Simulation summary

r2SCAN run on Ba2NF in R-3m finished: electronic permittivity = 4.82, refractive index = 2.19, birefringence = 0.223, reflectance below the gap = 0.140, electronic polarisability = 12.3 Å³ per formula unit, highest polar longitudinal frequency = 436 cm-1
r2SCAN+rVV10 run on CoAl (110)–Ti-terminated Ti₃SiC₂ (0001) interface finished: work of separation = 4.64 J/m², work of adhesion (at most twice the metal's surface energy) = 4.64 J/m², spacing = 2.32 Å
r2SCAN+SOC run on SrZn₂Sb₂ (strontium zinc antimonide) in P3̄m1 (remark: The undoped crystal's own electrons and holes change the coefficient by 10 μV/K or more up to 10²⁰ per cm³ at 300 K, up to 10²⁰ at 600 K and up to 10²⁰ at 900 K, and the second set's often at heavier doping and lower temperature too. Those values, of which some even have their sign reversed, hang on the overlap, and on giving electrons and holes the same relaxation time. r2SCAN can close a real gap. HSE06 gives these bands a gap of 0.13 eV) finished: undoped Seebeck coefficient (a, 300 K) = -52 μV/K, undoped Seebeck coefficient (a, 600 K) = -64 μV/K, undoped Seebeck coefficient (a, 900 K) = -70 μV/K, undoped Seebeck coefficient (c, 300 K) = 114 μV/K, undoped Seebeck coefficient (c, 600 K) = 175 μV/K, undoped Seebeck coefficient (c, 900 K) = 188 μV/K
r2SCAN+rVV10 run on Nb₃Sn (110) (Pm3̄n)/Ta₂O₅ (100) (C2/c) junction finished: shortest distance across = 2.12 Å, interface dipole = -0.73 eV
r2SCAN shifted to the HSE06 gap run on K2NiF4-type O₄Sr₂Zr finished: refractive index at 589 nm (across c) = 1.93, refractive index at 589 nm (along c) = 1.97
r2SCAN run on LaPdGe₂ (lanthanum palladium germanide) in Cmcm, (010)-oriented surface, terminated by a half layer of La, with Pd beneath finished: work function = 2.05 eV
PBEsol run on Ta₃ZrTi₂N₆ (tantalum zirconium titanium nitride) in P4/mmm finished: density of states within about 0.4 eV of the Fermi level = 0.422 states/eV per atom
HSE06 run on FO₄Tm₃ in C2/c (remark: 4f levels left out) finished: calculated least direct gap = 5.72 eV
r2SCAN run on CuFGeLa in P4/nmm finished: interband ε2 (0.5 eV) = 9.1, interband ε2 (0.75 eV) = 9.3, interband ε2 (1 eV) = 4.4, interband ε2 (1.25 eV) = 2.0, interband ε2 (1.5 eV) = 1.7, interband ε2 (2 eV) = 9.0
HSE06 run on K2BaO2 in P-3m1 finished: formation energy = -1.60 eV/atom
r2SCAN+U run on Ca3Mn(SO4)2(OH)6·3H2O in P63/mmc finished: energy above hull = 0.0 meV/atom, density = 2.58 g/cm³; vs experimental value: Ca3Mn(SO4)2(OH)6(H2O)3 (despujolsite, P-62c): density 2.54 g/cm³ (calculated from X-ray cell)
r2SCAN+SOC run on hafnium diphosphide (HfP₂) in Pnma (remark: The undoped crystal's own electrons and holes change the coefficient by 10 μV/K or more up to 10²¹ per cm³ at 300 K, up to 10²¹ at 600 K and up to 10²¹ at 900 K, and the second set's often at heavier doping and lower temperature too. Those values, of which some even have their sign reversed, hang on the overlap, and on giving electrons and holes the same relaxation time. r2SCAN can close a real gap. HSE06 gives these bands no gap) finished: undoped Seebeck coefficient (c, 300 K) = -9 μV/K, undoped Seebeck coefficient (c, 600 K) = -10 μV/K, undoped Seebeck coefficient (c, 900 K) = -10 μV/K
r2SCAN+rVV10 shifted to the HSE06 gap run on KPSe₄Sr in P2₁/m finished: refractive index at long wavelengths = 2.21, electronic permittivity = 4.90, refractive index at 589 nm = 2.34, birefringence at long wavelengths = 0.060, birefringence at 589 nm = 0.087, onset of direct absorption at 1 per μm = 2.85 eV
r2SCAN run on LaPdCuAs2 in I-4m2 finished: interband ε2 (0.5 eV) = 50, interband ε2 (0.75 eV) = 39, interband ε2 (1 eV) = 35, interband ε2 (1.25 eV) = 21, interband ε2 (1.5 eV) = 13, interband ε2 (2 eV) = 14
HSE06 run on LaAu₃F₁₂ (lanthanum gold fluoride) in R3̄c finished: calculated least direct gap = 4.52 eV, calculated band gap with spin-orbit coupling = 4.40 eV, calculated least direct gap with spin-orbit coupling = 4.40 eV
HSE06 run on NiV2O6 in P-1 finished: calculated least direct gap = 3.18 eV
HSE06 run on Cl₂S₂Th in C2/m finished: calculated layer band gap = 3.39 eV
r2SCAN+rVV10 with HSE06 band edges run on BiAl₂Se₄ (bismuth aluminum selenide) in P4/nnc, oxygen at the selenium position (OSe), defect formation energy minimized over growth conditions finished: formation energy with Fermi level in mid gap = 1.45 eV
PET-MAD-S 1.6 (machine-learned potential) run on intermetallic V₃Zn₂ in I4/mmm, +1.5% strain along the [110] axis, no transverse cell relaxation finished: energy relative to the unstrained cell = 1.643 meV/atom, uniaxial stress, positive in tension = 2.384 GPa
r2SCAN run on Ca₂Ir₃O₉ (calcium iridium oxide) in Im3̄ finished: density = 6.76 g/cm³
r2SCAN run on intermetallic RhAu₈ in I4/mmm finished: states at Fermi level with spin-orbit coupling = 0.50 per eV per atom
r2SCAN+rVV10 with HSE06 band edges run on TiO₂ (100) (P4₂/mnm) with a XeF₂ (110) (I4/mmm) overlayer finished: valence offset (film less substrate) = 0.382 eV, conduction offset (film less substrate) = 0.888 eV
r2SCAN+rVV10 run on C₉H₉N₃O₅ in P2₁ finished: mean electron effective mass = 15.00 m_e
r2SCAN+U shifted to the HSE06 gap run on Ca₂BiCrO₆ (calcium bismuth chromium oxide) in Cmc2₁ finished: calculated onset above band gap = 0.09 eV, onset of direct absorption at 10 per μm = 4.52 eV, direct absorption at 589 nm = 0.00 per μm, efficiency of an ideal solar cell 0.5 μm thick by direct absorption = 4.8 %
WC run on Co₄GeSi in P4/mmm (remark: doubtful) finished: spin polarisation near the Fermi level = -19.06 %, largest spin moment on one atom = 0.198 μB
TM run on CdPb₂SeTe₂(100) surface in C2/m, 13.0 Å thick layer finished: surface electron affinity = 3.62 eV
r2SCAN+rVV10 with HSE06 band edges run on Ag (111)–MgF₂ (101) interface finished: electron barrier = 3.08 eV
r2SCAN run on intermetallic TiRh₃Al₂ in P4/mmm finished: plasma frequency = 3.73 eV, rms Fermi velocity = 3.37 ×10⁵ m/s, resistivity times mean free path = 14.0 ×10⁻¹⁶ Ω m², lowest plasma frequency = 2.60 eV, highest plasma frequency = 4.18 eV, resistivity times mean free path along best axis = 10.7 ×10⁻¹⁶ Ω m²
r2SCAN+rVV10 run on BaPbSn₂Cl₈ (barium lead tin chloride) in P1̄ finished: band centre from the valence band top (filled shells, Sn 5s) = -4.17 eV, electrons per atom (filled shells, Sn 5p) = 1.4, electrons per atom (filled shells, Cl 3p) = 5.5, band centre from the valence band top (filled shells, Cl 3p) = -2.20 eV
PBEsol run on intermetallic Mg₉AgIn₂ in P4/mmm, neutral silver vacancy defect (VAg), 48-atom host supercell finished: density of states within about 0.4 eV of the Fermi level = 0.416 states/eV per atom
AM05 run on intermetallic Co₃In₇ in Im3̄m, neutral antisite cobalt on the indium sublattice (CoIn) (7-fold site), 40-atom host supercell finished: density of states within about 0.4 eV of the Fermi level = 0.909 states/eV per atom, spin polarisation near the Fermi level = -46.72 %, net spin moment of the cell = 10.95 μB, largest spin moment on one atom = 1.775 μB
PBEsol run on HfTa₂WC₄ (hafnium tantalum tungsten carbide) in Pmm2 finished: lowest optical phonon at the zone centre (negative if imaginary) = 60.01 cm⁻¹